- LaAg3S3 (R-3, #148), hole-type charge carriers: HSE06 with spin–orbit coupling Seebeck coefficient at 300 K (doping 1e+18 per cm³) 634 μV/K, Seebeck coefficient at 300 K (doping 1e+19 per cm³) 437 μV/K, Seebeck coefficient at 300 K (doping 1e+20 per cm³) 252 μV/K, Seebeck coefficient at 300 K (doping 1e+21 per cm³) 98 μV/K
- BaC2O2N2 (R-3c), electrons: r2SCAN with spin–orbit coupling Seebeck coefficient at 300 K (doping 1e+18 per cm³) -652 μV/K, Seebeck coefficient at 300 K (doping 1e+19 per cm³) -454 μV/K, Seebeck coefficient at 300 K (doping 1e+20 per cm³) -258 μV/K
- laurite (RuS2), electron transport: HSE06 with spin–orbit coupling Seebeck coefficient at 300 K (doping 1e+18 per cm³) -370 μV/K, Seebeck coefficient at 300 K (doping 1e+19 per cm³) -183 μV/K, Seebeck coefficient at 300 K (doping 1e+20 per cm³) -54 μV/K
- Ag2HfF6 (P-62m, #189), electron transport: r2SCAN with spin–orbit coupling Seebeck coefficient at 300 K (doping 1e+18 per cm³) -417 μV/K, Seebeck coefficient at 300 K (doping 1e+19 per cm³) -225 μV/K, Seebeck coefficient at 300 K (doping 1e+20 per cm³) -75 μV/K
- Na2Au (I4/mcm), holes: r2SCAN with spin–orbit coupling (remark: The undoped crystal's own electrons and holes change the coefficient by 10 μV/K or more up to 10²¹ per cm³ at 300 K, up to 10²¹ at 600 K and up to 10²¹ at 900 K, and the second set's often at heavier doping and lower temperature too. Those values, of which some even have their sign reversed, hang on the overlap, and on giving electrons and holes the same relaxation time. r2SCAN can close a real gap) Seebeck coefficient at 300 K (doping 1e+18 per cm³) -2 μV/K, Seebeck coefficient at 300 K (doping 1e+19 per cm³) -2 μV/K, Seebeck coefficient at 300 K (doping 1e+20 per cm³) -2 μV/K, Seebeck coefficient at 300 K (doping 1e+21 per cm³) -3 μV/K
- ABW-type RbAlSiO4, electron transport: r2SCAN with spin–orbit coupling Seebeck coefficient at 300 K (doping 1e+18 per cm³) -395 μV/K, Seebeck coefficient at 300 K (doping 1e+19 per cm³) -205 μV/K, Seebeck coefficient at 300 K (doping 1e+20 per cm³) -64 μV/K
- CaMgO2 (Pnma, #62), hole-type charge carriers: HSE06 with spin–orbit coupling Seebeck coefficient at 300 K (doping 1e+18 per cm³) 672 μV/K, Seebeck coefficient at 300 K (doping 1e+19 per cm³) 474 μV/K, Seebeck coefficient at 300 K (doping 1e+20 per cm³) 280 μV/K, Seebeck coefficient at 300 K (doping 1e+21 per cm³) 111 μV/K
- Na3Ca2TaO6 (Fddd, #70), hole-type charge carriers: r2SCAN with spin–orbit coupling Seebeck coefficient at 300 K (doping 1e+18 per cm³) 743 μV/K, Seebeck coefficient at 300 K (doping 1e+19 per cm³) 545 μV/K, Seebeck coefficient at 300 K (doping 1e+20 per cm³) 348 μV/K, Seebeck coefficient at 300 K (doping 1e+21 per cm³) 163 μV/K
- NaTbO2 (I41/amd, #141), electron transport: r2SCAN with spin–orbit coupling Seebeck coefficient at 300 K (doping 1e+18 per cm³) -400 μV/K, Seebeck coefficient at 300 K (doping 1e+19 per cm³) -218 μV/K, Seebeck coefficient at 300 K (doping 1e+20 per cm³) -100 μV/K, Seebeck coefficient at 300 K (doping 1e+21 per cm³) -27 μV/K
- OII-HfO2, hole-type charge carriers: HSE06 with spin–orbit coupling Seebeck coefficient at 300 K (doping 1e+18 per cm³) 594 μV/K, Seebeck coefficient at 300 K (doping 1e+19 per cm³) 400 μV/K, Seebeck coefficient at 300 K (doping 1e+20 per cm³) 233 μV/K, Seebeck coefficient at 300 K (doping 1e+21 per cm³) 127 μV/K
- GaAl3O6 (P-1), holes: HSE06 with spin–orbit coupling Seebeck coefficient at 300 K (doping 1e+18 per cm³) 672 μV/K, Seebeck coefficient at 300 K (doping 1e+19 per cm³) 474 μV/K, Seebeck coefficient at 300 K (doping 1e+20 per cm³) 279 μV/K, Seebeck coefficient at 300 K (doping 1e+21 per cm³) 110 μV/K
- YAl3N4 (Cm, #8), electron transport: HSE06 with spin–orbit coupling Seebeck coefficient at 300 K (doping 1e+18 per cm³) -333 μV/K, Seebeck coefficient at 300 K (doping 1e+19 per cm³) -152 μV/K, Seebeck coefficient at 300 K (doping 1e+20 per cm³) -41 μV/K
- Zr2FePdSb2 (I-42d, #122), electron transport: r2SCAN with spin–orbit coupling (remark: The undoped crystal's own electrons and holes change the coefficient by 10 μV/K or more up to 10¹⁸ per cm³ at 600 K and up to 10¹⁹ at 900 K, and the second set's often at heavier doping and lower temperature too. Those values hang on the gap, and on giving electrons and holes the same relaxation time. HSE06 gives these bands a gap of 1.12 eV) Seebeck coefficient at 300 K (doping 1e+18 per cm³) -549 μV/K, Seebeck coefficient at 300 K (doping 1e+19 per cm³) -353 μV/K, Seebeck coefficient at 300 K (doping 1e+20 per cm³) -172 μV/K, Seebeck coefficient at 300 K (doping 1e+21 per cm³) -59 μV/K
- YAgZnF6 (P-31c, #163), electron transport: HSE06 with spin–orbit coupling Seebeck coefficient at 300 K (doping 1e+18 per cm³) -417 μV/K, Seebeck coefficient at 300 K (doping 1e+19 per cm³) -224 μV/K, Seebeck coefficient at 300 K (doping 1e+20 per cm³) -72 μV/K
- CaAgP3O9 (P-1, #2), electron transport: r2SCAN with spin–orbit coupling Seebeck coefficient at 300 K (doping 1e+18 per cm³) -431 μV/K, Seebeck coefficient at 300 K (doping 1e+19 per cm³) -238 μV/K, Seebeck coefficient at 300 K (doping 1e+20 per cm³) -83 μV/K, Seebeck coefficient at 300 K (doping 1e+21 per cm³) -18 μV/K
- sulvanite-type Cu3VSe4, hole-type charge carriers: HSE06 with spin–orbit coupling Seebeck coefficient at 300 K (doping 1e+18 per cm³) 525 μV/K, Seebeck coefficient at 300 K (doping 1e+19 per cm³) 330 μV/K, Seebeck coefficient at 300 K (doping 1e+20 per cm³) 160 μV/K, Seebeck coefficient at 300 K (doping 1e+21 per cm³) 62 μV/K
- AgCuHgSnS4 (I-4, #82), hole-type charge carriers: r2SCAN with spin–orbit coupling (remark: The undoped crystal's own electrons and holes change the coefficient by 10 μV/K or more up to 10¹⁹ per cm³ at 300 K, up to 10²⁰ at 600 K and up to 10²⁰ at 900 K, and the second set's often at heavier doping and lower temperature too. Those values, of which some even have their sign reversed, hang on the gap, and on giving electrons and holes the same relaxation time. r2SCAN usually makes a gap too narrow. HSE06 gives these bands a gap of 0.72 eV) Seebeck coefficient at 300 K (doping 1e+18 per cm³) -47 μV/K, Seebeck coefficient at 300 K (doping 1e+19 per cm³) 194 μV/K, Seebeck coefficient at 300 K (doping 1e+20 per cm³) 208 μV/K, Seebeck coefficient at 300 K (doping 1e+21 per cm³) 74 μV/K
- ordered Ba1.5Sr0.5GeO4 (P-3m1, #164), hole-type charge carriers: r2SCAN with spin–orbit coupling (remark: The holes are so heavy that they may hop rather than move in bands, which the calculation assumes) Seebeck coefficient at 300 K (doping 1e+18 per cm³) 752 μV/K, Seebeck coefficient at 300 K (doping 1e+19 per cm³) 554 μV/K, Seebeck coefficient at 300 K (doping 1e+20 per cm³) 358 μV/K, Seebeck coefficient at 300 K (doping 1e+21 per cm³) 174 μV/K
- Zn3P2S8 (P-4n2, #118), hole-type charge carriers: r2SCAN with spin–orbit coupling Seebeck coefficient at 300 K (doping 1e+18 per cm³) 515 μV/K, Seebeck coefficient at 300 K (doping 1e+19 per cm³) 320 μV/K, Seebeck coefficient at 300 K (doping 1e+20 per cm³) 148 μV/K, Seebeck coefficient at 300 K (doping 1e+21 per cm³) 60 μV/K
- SrAg2GeSe2S2 (C2, #5), electron transport: r2SCAN with spin–orbit coupling (remark: The undoped crystal's own electrons and holes change the coefficient by 10 μV/K or more up to 10¹⁸ per cm³ at 900 K, and the second set's often at heavier doping and lower temperature too. Those values hang on the gap, and on giving electrons and holes the same relaxation time. r2SCAN usually makes a gap too narrow. HSE06 gives these bands a gap of 1.09 eV) Seebeck coefficient at 300 K (doping 1e+18 per cm³) -350 μV/K, Seebeck coefficient at 300 K (doping 1e+19 per cm³) -182 μV/K, Seebeck coefficient at 300 K (doping 1e+20 per cm³) -75 μV/K, Seebeck coefficient at 300 K (doping 1e+21 per cm³) -38 μV/K
- MgZn2O3 (P-3m1), holes: r2SCAN with spin–orbit coupling Seebeck coefficient at 300 K (doping 1e+18 per cm³) 716 μV/K, Seebeck coefficient at 300 K (doping 1e+19 per cm³) 518 μV/K, Seebeck coefficient at 300 K (doping 1e+20 per cm³) 326 μV/K, Seebeck coefficient at 300 K (doping 1e+21 per cm³) 179 μV/K
- HgCdTe2 (Cm), electrons: r2SCAN with spin–orbit coupling (remark: The undoped crystal's own electrons and holes change the coefficient by 10 μV/K or more up to 10¹⁸ per cm³ at 600 K and up to 10¹⁸ at 900 K, and the second set's often at heavier doping and lower temperature too. Those values hang on the gap, and on giving electrons and holes the same relaxation time. r2SCAN usually makes a gap too narrow. HSE06 gives these bands a gap of 0.45 eV) Seebeck coefficient at 300 K (doping 1e+18 per cm³) -91 μV/K, Seebeck coefficient at 300 K (doping 1e+19 per cm³) -39 μV/K
- K3(B12H12)Br (R-3m, #166), electron transport: r2SCAN with spin–orbit coupling Seebeck coefficient at 300 K (doping 1e+18 per cm³) -389 μV/K, Seebeck coefficient at 300 K (doping 1e+19 per cm³) -200 μV/K, Seebeck coefficient at 300 K (doping 1e+20 per cm³) -62 μV/K
- ordered BaTe0.5Se2.5 (Cm, #8), electron transport: r2SCAN with spin–orbit coupling (remark: The undoped crystal's own electrons and holes change the coefficient by 10 μV/K or more up to 10¹⁸ per cm³ at 600 K and up to 10¹⁹ at 900 K, and the second set's often at heavier doping and lower temperature too. Those values hang on the gap, and on giving electrons and holes the same relaxation time. r2SCAN usually makes a gap too narrow. HSE06 gives these bands a gap of 0.99 eV) Seebeck coefficient at 300 K (doping 1e+18 per cm³) -407 μV/K, Seebeck coefficient at 300 K (doping 1e+19 per cm³) -218 μV/K, Seebeck coefficient at 300 K (doping 1e+20 per cm³) -90 μV/K, Seebeck coefficient at 300 K (doping 1e+21 per cm³) -55 μV/K
- low-temperature argyrodite Li6AsS5I, electron transport: HSE06 with spin–orbit coupling Seebeck coefficient at 300 K (doping 1e+18 per cm³) -353 μV/K, Seebeck coefficient at 300 K (doping 1e+19 per cm³) -169 μV/K
- Ti4SnO10 (P-1, #2), hole-type charge carriers: r2SCAN with spin–orbit coupling Seebeck coefficient at 300 K (doping 1e+18 per cm³) 576 μV/K, Seebeck coefficient at 300 K (doping 1e+19 per cm³) 378 μV/K, Seebeck coefficient at 300 K (doping 1e+20 per cm³) 188 μV/K, Seebeck coefficient at 300 K (doping 1e+21 per cm³) 58 μV/K
- Mg2AuGaSe4 (I-42m, #121), hole-type charge carriers: HSE06 with spin–orbit coupling Seebeck coefficient at 300 K (doping 1e+18 per cm³) 632 μV/K, Seebeck coefficient at 300 K (doping 1e+19 per cm³) 438 μV/K, Seebeck coefficient at 300 K (doping 1e+20 per cm³) 265 μV/K, Seebeck coefficient at 300 K (doping 1e+21 per cm³) 128 μV/K
- Li3AsO4 (Pmn21, #31), electron transport: r2SCAN with spin–orbit coupling Seebeck coefficient at 300 K (doping 1e+18 per cm³) -426 μV/K, Seebeck coefficient at 300 K (doping 1e+19 per cm³) -233 μV/K, Seebeck coefficient at 300 K (doping 1e+20 per cm³) -80 μV/K
- SrTeO3·H2O (P21/c, #14), electron transport: HSE06 with spin–orbit coupling Seebeck coefficient at 300 K (doping 1e+18 per cm³) -581 μV/K, Seebeck coefficient at 300 K (doping 1e+19 per cm³) -384 μV/K, Seebeck coefficient at 300 K (doping 1e+20 per cm³) -198 μV/K, Seebeck coefficient at 300 K (doping 1e+21 per cm³) -73 μV/K
- La2BiInO7 (Imma, #74), hole-type charge carriers: r2SCAN with spin–orbit coupling Seebeck coefficient at 300 K (doping 1e+18 per cm³) 550 μV/K, Seebeck coefficient at 300 K (doping 1e+19 per cm³) 353 μV/K, Seebeck coefficient at 300 K (doping 1e+20 per cm³) 172 μV/K, Seebeck coefficient at 300 K (doping 1e+21 per cm³) 55 μV/K
- SrTa4O11 (P6322), electrons: r2SCAN with spin–orbit coupling Seebeck coefficient at 300 K (doping 1e+18 per cm³) -615 μV/K, Seebeck coefficient at 300 K (doping 1e+19 per cm³) -418 μV/K, Seebeck coefficient at 300 K (doping 1e+20 per cm³) -228 μV/K, Seebeck coefficient at 300 K (doping 1e+21 per cm³) -71 μV/K
- La2Zr2O7 (Cmc21, #36), hole-type charge carriers: HSE06 with spin–orbit coupling (remark: The holes are so heavy that they may hop rather than move in bands, which the calculation assumes) Seebeck coefficient at 300 K (doping 1e+18 per cm³) 743 μV/K, Seebeck coefficient at 300 K (doping 1e+19 per cm³) 544 μV/K, Seebeck coefficient at 300 K (doping 1e+20 per cm³) 348 μV/K, Seebeck coefficient at 300 K (doping 1e+21 per cm³) 169 μV/K